Simulation summary

PET-OMAD-S (machine-learned potential) gives ordered GeS0.75Te0.25 (space group C2/m) a lowest ω_opt(Γ) (< 0 if imaginary) of -101.9 cm^-1. r2SCAN+rVV10 with HSE06 band edges gives the monoclinic As2Te3(100)/cubic LiH(100) heterojunction a valence-band edge of As2Te3 above that of LiH of 0.60 eV and a conduction-band edge of As2Te3 above that of LiH of -2.70 eV. DFT (r2SCAN) predicts that CaYPd2 (space group P4/mmm) has an EFG Vzz (Pd) of -1.58 ×10²¹ V/m², an EFG asymmetry parameter η at the Pd site of 0.10, a magnitude of CQ(Pd) of 25.2 MHz and a Pd NQR frequency ν_NQR (highest line) of 7.54 MHz. DFT (r2SCAN) gives MgIrGe (space group P-62m) a ΔEf of -0.47 eV atom⁻¹. HSE06+D3(BJ) predicts that Ga6Se5S (space group P3m1) has a lowest ω_opt(Γ) (< 0 if imaginary) of 19.37 cm^-1. DFT (r2SCAN) predicts that Ta2NbCo9 (space group R-3m) has a resistivity–mean free path product along the worst axis of 20.5 ×10⁻¹⁶ Ω m² and a current spin polarization of -11 %. DFT (r2SCAN) predicts that L12 Pt3Ag has a near-Fermi-level density of states (DOS, window half-width ≈ 0.4 eV) of 0.823 states/eV per atom. r2SCAN with hybrid band edges predicts that a GaN channel with an a-Ga0.8Sc0.2O1.09N0.27 dielectric (remark: a learned potential made the glass) has a VBO (barrier for holes from GaN into Ga0.8Sc0.2O1.09N0.27) of 0.408 eV. r2SCAN+rVV10 gives orthorhombic YF3(101) grown on InSe(0001) [P63/mmc] a separation work of 0.309 J m-2, a shortest nearest-neighbor distance across the interface of 2.86 Å and a dipole potential step across the interface of 0.309 eV. HLE16 gives wurtzite MgTe (space group P63mc) (-1% uniaxial strain along [11-20]) a mean clamped-ion dielectric constant of 4.312 and a polarization-averaged long-wavelength refractive index of 2.076. r2SCAN+rVV10 predicts that Gd2PoS2 (space group P-3m1) has a largest sphere-integrated spin magnetic moment of 6.97 μB. WC gives Ti4C (space group Pm-3m) a mean atomic volume of 14.7 Å³/atom. DFT (r2SCAN) gives the (2 1 3) face of SrNiSn3 (space group I4mm) (treated as non-magnetic) a specific surface energy of 0.73 J m-2. hybrid DFT (HSE06) gives TlSbO3 (space group Fd-3m) a theoretical energy band gap of 0.67 eV. r2SCAN and r2SCAN+rVV10 predicts that W3MoS8 (space group P-6m2) (remark: signs depend on the cell's orientation) has an ionic contribution to the clamped EO tensor element r22 of 0.02 pm/V. HSE06 + SOC gives mobile electrons in Sn2SiF8 (space group C2/m) a maximum PF/τ at room temperature of 20 ×10¹⁰ W/(m K² s), a maximum PF/τ at 600 K of 33 ×10¹⁰ W/(m K² s) and a maximum PF/τ at 900 K of 41 ×10¹⁰ W/(m K² s). r2SCAN+rVV10 predicts that a-AsSbTeSe (atomic ratio As:Sb:Te:Se = 24:24:29:23) (remark: a learned potential made the glass; this method failed its lab check; its conductivities tend to be low) has a harmonic Allen-Feldman heat conductivity at room temperature of 0.148 W/m-K and an α(300 K) of 0.116 mm²/s. DFT (r2SCAN) gives La2In3Ge2 (space group C2/m) an optical dielectric constant (real part, 633 nm) of -5.1 and an imaginary permittivity ε″ at 633 nm of 23. DFT (r2SCAN) gives Ni4Al (space group I4/m) a B0 of 201 GPa. MACE-MPA-0 (machine-learned potential) gives L12 Co3Pt an arithmetic mean of the Voigt and Reuss shear moduli of 115.5 GPa, a Young's modulus (Voigt–Reuss–Hill average) of 294.2 GPa, a second-order elastic constant C11 of 326.5 GPa, a second-order elastic constant C12 of 161.0 GPa, a second-order elastic constant C44 of 144.5 GPa and a νH of 0.273. HSE06+D3 predicts that BePo (space group F-43m) has a net spin moment of 0.00 μB per atom. DFT (r2SCAN) predicts that BaHf(BO3)2 (space group R-3c) (at 300 K) has a phonon frequency below which 50% of the heat is carried of 66 cm^-1 and a phonon frequency below which 90% of the heat is carried of 229 cm^-1. DFT (r2SCAN) predicts that Rb2AmTe3O12 (space group R-3m) has a ΔE to next VB (same spin) of 0.00 eV. DFT (r2SCAN) predicts that BaNd2PdO5 (space group P4/mbm) (at 600 kelvin) has a phonon frequency below which 50% of the heat is carried of 59 cm^-1 and a phonon frequency below which 90% of the heat is carried of 351 cm^-1.